Calculated properties

Formula	Space group	Functional	Undoped electrical conductivity over relaxation time along the a axis at 300 K [×10¹⁸ per Ω m s]	Undoped electrical conductivity over relaxation time along the a axis at 600 K [×10¹⁸ per Ω m s]	Undoped electrical conductivity over relaxation time along the a axis at 900 K [×10¹⁸ per Ω m s]	σc/τ (undoped, 300 K) [×10¹⁸ per Ω m s]	σc/τ (undoped, 600 K) [×10¹⁸ per Ω m s]	σc/τ (undoped, 900 K) [×10¹⁸ per Ω m s]
AgBiCa	P63mc, hexagonal	HSE06 + spin-orbit coupling	13	16	19	7.7	9.1	11